DFT results

r2SCAN+rVV10 shifted to the HSE06 gap run on AlBiK2Te4 in I-42m finished: calculated absorption threshold measured from the band-gap energy = 0.72 eV, direct absorption edge (α = 10 μm⁻¹) = 1.99 eV, α at 589 nm (direct transitions only) = 22 per μm, ideal solar cell efficiency for a 0.5 μm thick absorber with direct absorption only = 13.5 %
PBE0 run on hexagonal lanthanum oxide in P-3m1, hafnium-vacancy pair (Hf_{La}–v_{La}) (remark: Hf_La–v_La(-4) may not be converged) finished: transition level (−3/−4) above Ev = 5.59 eV
DFT-PBEsol run on Hf2N2Se in P63/mmc finished: hole effective mass mh* harmonically averaged over directions = 0.394 m0, VRH shear modulus G = 77.31 GPa, Young's modulus (Voigt–Reuss–Hill average) = 201.3 GPa, elastic tensor component C11 = 280.7 GPa, elastic tensor component C12 = 152.7 GPa
DFT-r2SCAN run on Ba4Mg5Sr in P4/mmm finished: real relative permittivity (n² − k²) at 633 nm = -1.8, imaginary relative permittivity (2nk) at 633 nm = 13
r2SCAN+rVV10 run on Pbca HfO2(001) on Pnma NiSi(001) (remark: this method missed its lab check) finished: out-of-plane static εr of the film = 19.1
r2SCAN+U run on CeMnCl3F3 in Cc (remark: not an altermagnet) finished: transport spin polarization for the optimal current direction = 0.00 %, largest altermagnetic band splitting = 0.00 eV, average altermagnetic spin splitting = 0.000 eV
DD-r2SCANH with spin-orbit coupling run on alpha-tungsten trioxide in P4/nmm finished: Eg^dir − Eg (DD-r2SCANH) = 0.00 eV
DFT-r2SCAN run on Sr6Y2Al4O15 in C2, (001) surface, ending in SrO over Sr, from the bulk band edges finished: E_vac − E_CBM = -0.44 eV
r2SCAN+rVV10 run on Bi2TeSI2 in Pm finished: electron effective mass along the b axis = 0.21 m0, me* at 11° from a = 0.26 m0, conduction-band effective mass at 11° from the normal to the (001) plane = 1.7 m0
DFT-r2SCAN run on CdMg2S4Zn in P1 finished: hole effective mass mh* harmonically averaged over directions = 0.548 m0, ΔE relative to the R3m configuration = -11.22 meV/atom
r2SCAN+U run on HgNi2O6Te in R3 finished: conduction-band effective mass = 0.30 m0
DFT-r2SCAN run on FeRh6Pt in P4/mmm finished: stiffness coefficient c11 = 471 GPa, stiffness coefficient c12 = 126 GPa, stiffness coefficient c13 = 197 GPa, stiffness coefficient c33 = 381 GPa, stiffness coefficient c44 = 167 GPa, stiffness coefficient c66 = 89.8 GPa
DFT-HSE06 run on IrPt4 in I4/m, +2% uniaxial strain along [110] (remark: without LO-TO splitting) finished: highest optical phonon frequency at Γ = 181 cm⁻¹
r2SCAN with HSE06 band edges run on orthorhombic calcium zirconate in Pnma, oxygen self-interstitial finished: no-phonon line energy for hole trapping by the defect in charge state -1 = 2.92 eV, Franck–Condon relaxation energy on hole trapping by the -1 charge state = 2.23 eV
r2SCAN with HSE06 band edges run on B2Ba2MgO6 in R-3m, potassium at the barium position (remark: further charges may be stable) finished: zero-phonon transition energy for electron capture by the q = 0 defect = 5.67 eV, reorganization energy for electron capture by the q = 0 defect = 1.05 eV, average vibrational quantum for electron capture by a centre of charge 0 = 79 meV, lower limit on the Huang–Rhys factor for electron capture by a center of charge 0 = 13.3, classical barrier for nonradiative electron capture in the 0 charge state = 5.06 eV, emission peak energy for radiative electron capture in charge state 0 = 4.62 eV
DFT-r2SCAN run on CuO4Sr2 in I4/mmm finished: closest Cu–O contact distance = 1.91 Å, closest Sr–O contact distance = 2.49 Å
DFT-HSE06 run on Pb2S3Se in Fmm2 finished: cell volume per atom = 24.5 A^3/atom
DFT-PBEsol run on Al2NP in Cm, ε_[100] = -3%, uniaxial finished: strain-induced change in total energy = 8.643 meV/atom, uniaxial stress (tension positive) = -6.225 GPa
DFT-r2SCAN run on InNi3(110) surface in Pm-3m, NiIn termination above 2 Ni finished: vacuum work function = 4.22 eV
DFT-r2SCAN run on Ag4Al7 in C2/m finished: silver 4d density of states at the Fermi energy per eV per silver atom = 0.056, aluminum 3p density of states at the Fermi energy per eV per aluminum atom = 0.26
r2SCAN+rVV10 run on RhTeY3 in P21/m finished: plasma frequency ωp = 2.25 eV, √⟨v_F²⟩ = 2.94 ×10⁵ m/s, resistivity–mean free path product (ρλ) = 31.0 ×10⁻¹⁶ Ω m², minimum unscreened plasma frequency = 1.86 eV, ħω_p (max) = 2.64 eV, figure of merit ρλ along the optimal transport axis = 23.9 ×10⁻¹⁶ Ω m²
DFT-r2SCAN run on Ge7Hf6Ni16 in Fm-3m finished: total DOS at the Fermi energy calculated with SOC = 0.52 per eV per atom
DFT-PBEsol run on CoMoZr4 in I422 finished: cell volume per atom = 19.2 A^3/atom
r2SCAN+rVV10 run on C4H6O4 in P21/c finished: rigidity modulus = 13.4 GPa, Young's modulus = 33.9 GPa, lateral contraction ratio ν = 0.27, theoretical density = 1.74 g/cc, bulk modulus = 17.7 GPa, elastic anisotropy (universal index) = 8.3